Simulation summary

[r²SCAN] Mg6AlBi [Amm2]: density of states at the Fermi energy = 0.33 per eV per atom
[r²SCAN] VNiPd [#44]: density of states at the Fermi energy = 0.64 per eV per atom
[r²SCAN] LaRhP2 [#166]: density of states at the Fermi energy = 0.016 per eV per atom
[r²SCAN] Sr4Au3Sn [#25]: density of states at the Fermi energy = 0.65 per eV per atom
[r²SCAN] Ag2Au4Sb [#139]: density of states at the Fermi energy = 0.34 per eV per atom
[r²SCAN] Gd2Pd2In [#127]: density of states at the Fermi energy = 0.51 per eV per atom
[r²SCAN] Fe2Co5Si [#55]: density of states at the Fermi energy = 0.53 per eV per atom
[r²SCAN] NbMn3 [#166]: density of states at the Fermi energy = 0.71 per eV per atom